Simulation summary

With DFT-r2SCAN, we obtain for Co7OsPt24 in Pm-3m a unit cell volume of 466.2 Å³ and a number of formula units Z of 1.